Simulation summary

Formula  Symmetry  Method  Zn 3d contribution to N(EF) in states per eV per Zn atom  In 5s contribution to N(EF) in states per eV per In atom  In 5p contribution to N(EF) in states per eV per In atom  Sn 5s contribution to N(EF) in states per eV per Sn atom  Sn 5p contribution to N(EF) in states per eV per Sn atom
ZnIn6Sn  C2/m  r2SCAN meta-GGA  0.008  0.12  0.31  0.083  0.56